Computed values

- Na2LiMnH6 in Fm-3m: r2SCAN meta-GGA conventional cell volume 371.2 Å³, number of formula units Z 4, volume per atom 9.280 Å³
- CaMgZn2Al in I-4m2: HSE03 unit-cell volume (Z = 2) 212.6 Å³
- Co2AlFe in P4/mmm: DFT-LDA unit cell volume (4 atoms) 43.04 Å³
- KCrSe in P4/nmm: r2SCAN meta-GGA volume of the conventional unit cell 148.4 Å³, number of atoms in the cell 6, volume per atom 24.74 Å³
- TaW2Si6 in C222: r2SCAN meta-GGA volume of the conventional unit cell 246.0 Å³, number of atoms in the cell 18
- CaZn5Se2Te4 in P3m1: PET-OMat-S (machine-learned potential) cell volume V (Z = 1) 354.4 Å³
- V3Mn in P4/mmm: HSE06 hybrid DFT unit cell volume 48.89 Å³, number of formula units Z 1
- Mg5Ga6SnSe9S6 in P31m: HSE06+D3 unit-cell volume 587.0 Å³, number of formula units Z 1
- BaAl2O3(TeO3) in Pmn21: r2SCAN meta-GGA unit cell volume 417.4 Å³, number of formula units Z 2
- BaSrF4 in P4/mmm: r2SCAN meta-GGA unit-cell volume 107.7 Å³, number of formula units Z 1, volume per atom 17.95 Å³
- ZrNi2Ga2 in P4/nmm: r2SCAN meta-GGA cell volume (10 atoms) 147.3 Å³
- HgIn2S4 in I-4: DFT (PBEsol) cell volume V 353.5 Å³, number of atoms in the cell 14, volume per atom 25.25 Å³
- BaPb2Si3O9 in C2/c: r2SCAN meta-GGA unit cell volume 952.8 Å³, number of formula units Z 4
- HfAlSi in P3_212: rSCAN cell volume V (Z = 3) 154.8 Å³
- SrGeTe2 in R-3m: r2SCAN meta-GGA unit-cell volume (hexagonal axes) 389.1 Å³, number of atoms in the cell 12
- HoPt4B in P6/mmm: r2SCAN meta-GGA volume of the unit cell 192.2 Å³, number of formula units Z 2